Simulation summary

CdGaBrCl4 (C2/m, no. 12) by r2SCAN+rVV10 => main component Vzz of the EFG tensor at Br -30.5 ×10²¹ V/m², EFG asymmetry (Br) 0.06, abs(CQ) for Br 228 MHz, highest nuclear quadrupole resonance frequency of bromine 114 MHz
Nd2CuGe2O8 (Cm) by DFT (r2SCAN) => stiffness coefficient c46 -25.2 GPa
BaUPO2 (Cmcm, no. 63) by DFT (r2SCAN) => main component Vzz of the EFG tensor at Ba 2.23 ×10²¹ V/m², EFG asymmetry (Ba) 0.84, abs(CQ) for Ba 12.7 MHz, highest nuclear quadrupole resonance frequency of barium 7.09 MHz, main component Vzz of the EFG tensor at P -1.63 ×10²¹ V/m², EFG asymmetry (P) 0.14
PbZrO4 (I41/a, no. 88) by DFT (r2SCAN) => volume per atom 12.2 Å^3/atom
Nb6WSn (Pm-3, no. 200) by DFT (r2SCAN) => Nb 4d electron count per atom (filled states) 4.3, centre of gravity of the occupied Nb 4d states with respect to the Fermi energy -1.99 eV, W 5d electron count per atom (filled states) 4.8, centre of gravity of the occupied W 5d states with respect to the Fermi energy -2.05 eV, Sn 5s electron count per atom (filled states) 1.2, centre of gravity of the occupied Sn 5s states with respect to the Fermi energy -8.60 eV
amorphous Al50Si39Mg11 oxide by r2SCAN+rVV10 (remark: a learned potential made the glass; this method failed its lab check; its conductivities tend to be low) => kAF (T = 100 K) 0.502 W/m-K, kAF (T = 150 K) 0.749 W/m-K, kAF (T = 200 K) 0.929 W/m-K, kAF (T = 250 K) 1.06 W/m-K, kAF (T = 400 K) 1.28 W/m-K, kAF (T = 500 K) 1.36 W/m-K
DyNiSb2 (P4/nmm, no. 129) by DFT (r2SCAN) (remark: 4f moments left out) => net spin moment 0.00 Bohr magnetons per atom
cubic NaF(100)/cubic BaSe(100) junction by r2SCAN+rVV10 => interfacial work of separation 0.340 J/m2, closest atomic contact across the interface 2.83 Å, interface dipole (ID) -0.668 eV
Sr(111) in contact with Ta2C(01−11) by r2SCAN+rVV10 => interfacial work of separation 1.76 J/m2, adhesion work (no more than twice the surface energy of the metal) 0.859 J/m2, contact angle θ 0 degrees, interface distance d_int 2.74 Å
Mo2N3 (Cm, no. 8) by DFT (r2SCAN) => plasma frequency 0.83 eV, RMS Fermi velocity 2.80 ×10⁵ m/s, ρλ 221 ×10⁻¹⁶ Ω m², smallest principal plasma frequency 0.72 eV, ωp,max 0.94 eV, resistivity–mean free path product along the best axis 171 ×10⁻¹⁶ Ω m²
Cs2In2As2S, slab cut parallel to the (110) plane, slab thickness of about 12 Å, indexed in the ordered cell, Cs atoms nearest the surface replaced with Tl by hybrid DFT (HSE06) => electron affinity (EA) 3.17 eV
Sr2Pt4GaSi3 (P-4m2) by DFT (r2SCAN) => mean Bader charge on strontium atoms 1.41 e, mean Bader charge on platinum atoms -1.39 e, mean Bader charge on gallium atoms 0.55 e, mean Bader charge on silicon atoms 0.73 e